Na₃SbO₃ [I4̄3m, No. 217] was studied in DFT (r2SCAN), where its magnetic moment equals 0.00 μB per formula unit. Within DFT (r2SCAN), FeCo₂Pt₅ [Cmmm, No. 65] (remark: another spin order may be lower) is found to have a magnetic moment of 9.38 μB per formula unit. α-Ti₃O₅ was studied in DFT (r2SCAN), where its magnetic moment equals 2.00 μB per formula unit. Y₅B₂ [P2₁/c, No. 14] was studied in DFT (r2SCAN) (remark: the magnetic order is undecided), where its magnetic moment equals 0.00 μB per formula unit.